Calculated properties

r2SCAN+rVV10 predicts that SeSnTe2Y4 in P2/m has an average net Bader charge per Y atom of 1.68 e, an average net Bader charge per Sn atom of -2.07 e, an average net Bader charge per Te atom of -1.49 e and an average net Bader charge per Se atom of -1.65 e. HSE06 gives the lithium-vacancy pair (Li_Zn–V_Ga) in GaInO4Zn in P2/m (long-range-ordered alloy) (remark: the host may rearrange around Li_Zn–v_Ga(+2); Li_Zn–v_Ga can rearrange into a lower defect; the host may rearrange around v_Ga(0); v_Ga can rearrange into a lower defect) a binding energy Eb (energy cost of separating the pair) for Fermi energy at the valence band edge of 2.81 eV. r2SCAN gives AgAuSc3 in Cmcm a 44 component of the elastic stiffness tensor in Voigt notation of 49.1 GPa, a 55 component of the elastic stiffness tensor in Voigt notation of 33.0 GPa and a 66 component of the elastic stiffness tensor in Voigt notation of 48.9 GPa. r2SCAN gives Bi2Pd2Te in Cmc21 a ratio of absorption cross-section to particle volume for a small sphere suspended in water at wavelengths of 400 to 700 nm of 15 μm²/μm³ and a ratio of absorption cross-section to particle volume for a small sphere suspended in water at wavelengths of 700 to 1350 nm of 3.6 μm²/μm³. r2SCAN + spin-orbit coupling gives conduction-band electrons in anti-Ruddlesden–Popper Bi2Ca4O (remark: The undoped crystal's own electrons and holes change the coefficient by 10 μV/K or more up to 10¹⁸ per cm³ at 900 K, and the second set's often at heavier doping and lower temperature too. Those values hang on the gap, and on giving electrons and holes the same relaxation time. r2SCAN usually makes a gap too narrow. HSE06 gives these bands a gap of 0.87 eV) a Seebeck coefficient S at T = 900 K and doping concentration 1e+18 cm⁻³ of -323 μV K⁻¹, a Seebeck coefficient S at T = 900 K and doping concentration 1e+19 cm⁻³ of -316 μV K⁻¹ and a Seebeck coefficient S at T = 900 K and doping concentration 1e+20 cm⁻³ of -157 μV K⁻¹. r2SCAN predicts that the 193Ir Mössbauer parameters of Ga3Ir4La2Zr in P-4m2 has an average Mössbauer isomer shift (IS) referenced to iridium metal of 0.84 mm/s. r2SCAN shifted to the HSE06 gap predicts that CdF8IrLi2 in Cmmm has an a-axis refractive index at 589 nm of 1.56, a nb(589 nm) of 1.66 and a refractive index n in the crystallographic c direction at λ = 589 nm of 1.61. HSE06+D3 predicts that ThPo2 in P-3m1 has a calculated bandgap energy of 1.09 eV.